Computed values

Q: What does r²SCAN give for tetragonal Mg$_4$LaAl$_3$ intermetallic in P4/mmm (-1% isotropic strain within the (100) plane)?
A: The DOS within ~0.2 eV of E$_F$ is 0.351 states/eV per atom, the energy difference ΔE with respect to the unstrained lattice is 1.435 meV per atom and the average in-plane stress (σ$_{xx}$ + σ$_{yy}$)/2 (tensile > 0) is -1.006 GPa.

Task: estimate the HSE result for the (10$\bar{1}$0) surface of hexagonal SrRh$_2$ intermetallic in P6$_3$/mmc (9.3 Å slab).
Answer: DOS within ~0.2 eV of E$_F$ 0.582 states/eV per atom

Q: What does HSE give for rhombohedral hafnium cobalt nickel silicide (HfCoNiSi$_3$) in R3m (under an applied pressure of 4 GPa)?
A: The DOS within ~0.2 eV of E$_F$ is 0.256 states/eV per atom.

Task: estimate the r²SCAN result for orthorhombic Ag$_3$Al$_5$ intermetallic in Pmmm.
Answer: DOS within ~0.2 eV of E$_F$ 0.310 states/eV per atom

Q: What does vdW-DF-C09 give for ZrCoNi6 in P4/mmm?
A: The DOS within ~0.2 eV of E$_F$ is 1.288 states/eV per atom, the electron spin polarization in an energy window around E$_F$ is -70.24 % and the highest spin magnetic moment among all atomic sites is 1.800 Bohr magnetons.

Q: What does vdW-DF2 give for rhombohedral AgAl$_4$ intermetallic in R$\bar{3}$m?
A: The DOS within ~0.2 eV of E$_F$ is 0.319 states/eV per atom.

Q: What does GGA-PBEsol give for the (110) surface of tetragonal TaNb$_3$Ru$_4$ intermetallic in P4/mmm (6.4 Å slab)?
A: The DOS within ~0.2 eV of E$_F$ is 0.867 states/eV per atom.

Q: What does rev-vdW-DF2 give for Nb$_2$GaC MAX phase in P6$_3$/mmc?
A: The DOS within ~0.2 eV of E$_F$ is 0.440 states/eV per atom.

Task: estimate the r²SCAN result for trigonal In$_7$Zn$_2$ intermetallic in P$\bar{3}$1m (same cell size and shape as In$_7$Pb$_2$) (remark: doubtful).
Answer: DOS within ~0.2 eV of E$_F$ 0.537 states/eV per atom

Task: estimate the GGA-PBEsol result for monoclinic niobium tantalum vanadium nitride (Nb$_3$TaVN$_5$) in Cm (remark: doubtful: the average over energy may be far from the value at the Fermi level itself, and can even change the other way).
Answer: DOS within ~0.2 eV of E$_F$ 0.143 states/eV per atom

Q: What does optB88-vdW give for marcasite-type RuN$_2$?
A: The DOS within ~0.2 eV of E$_F$ is 0.447 states/eV per atom.

Task: estimate the HISS result for Ra2YMoO6 in Fm-3m.
Answer: DOS within ~0.2 eV of E$_F$ 0.356 states/eV per atom

Task: estimate the LDA result for cubic TaTiW$_2$ intermetallic in Fm$\bar{3}$m.
Answer: DOS within ~0.2 eV of E$_F$ 1.085 states/eV per atom and avg. Fermi velocity v$_F$ 5.692 10⁵ m/s

Task: estimate the r2SCAN+rVV10 result for hexagonal Ru$_5$Ni intermetallic in P$\bar{6}$m2.
Answer: DOS within ~0.2 eV of E$_F$ 0.910 states/eV per atom

Task: estimate the GGA-PBEsol result for trigonal barium nickel copper silicide (Ba$_2$NiCu$_3$Si$_2$) in P3m1.
Answer: DOS within ~0.2 eV of E$_F$ 0.422 states/eV per atom, G$_{VRH}$ 28.72 GPa, Hill-averaged Young's modulus 75.63 GPa, elastic tensor component C$_{11}$ 156.9 GPa, elastic tensor component C$_{12}$ 57.91 GPa and elastic tensor component C$_{13}$ 25.81 GPa

Task: estimate the r²SCAN result for cubic TaRh$_2$In intermetallic in Fm$\bar{3}$m.
Answer: DOS within ~0.2 eV of E$_F$ 0.988 states/eV per atom and avg. Fermi velocity v$_F$ 2.547 10⁵ m/s